Au3Ru (Cmmm), on the lattice of RuRh3 | HSE06 | computed electronic band gap: 0.00 eV
INaO2 (C2/c) | v2-sregTM | computed electronic band gap: 0.97 eV
AlCaSiZn2 (I-4m2) | GAM | computed electronic band gap: 0.00 eV
AgAsSi (R3m) | HSE06 | computed electronic band gap: 1.30 eV
AgCuZnSiS4 (Pc), random solid solution | HSE06 | computed electronic band gap: 2.93 eV
F10ORb2Sb2 (P21/c) | HSE06 | computed electronic band gap: 6.28 eV
Cs2Po5(001) (C2/m), 10.6 Å film | HSE06 | computed electronic band gap: 0.71 eV
C6H7NS3 (P21/m) | HSE06+D3 | computed electronic band gap: 2.50 eV
SrLaZnTaO6 (P21) | HSE06 | computed electronic band gap: 5.66 eV
crednerite CuMnO2 | r2SCANh | computed electronic band gap: 1.69 eV
K2WO4 (I-42m) | HSE06 | computed electronic band gap: 5.93 eV
BaNpO4 (Pbcm) | HSE06 | computed electronic band gap: 3.79 eV